Simulation summary

CSi5 [I-4m2] | LDA | cell volume (Z = 2): 191.3 Å³